{"compound": "RbNaZn2As2", "space_group": "P-3m1", "method": "DFT-r2SCAN", "volume of the conventional unit cell [Å³]": 148.6, "number of formula units Z": 1, "volume per atom [Å³]": 24.76}